Simulation summary

## ReNbCrBa₂KO₉ (P3m1, No. 156)
r2SCAN meta-GGA results
cell volume (Z = 1): 190.7 Å³

## AgScBaS₂Te (Cmcm, No. 63)
GGA-PBEsol results
cell volume: 616.4 Å³
number of atoms in the cell: 24